r2SCAN+rVV10 predicts that Np₃NaRb₃S₈ in R-3m has an electron effective mass m* of 6.10 m₀. r²SCAN predicts that RuBiBa₂O₆ in P6₃/mmc has an electron effective mass m* of 8.80 m₀. N12 predicts that AgKRbAs in P2₁/m has an electron effective mass m* of 0.25 m₀. PBEsol+D3(BJ) gives C₁₄H₈S₆ in P2₁/c (at 2 GPa) an electron effective mass m* of 1.92 m₀.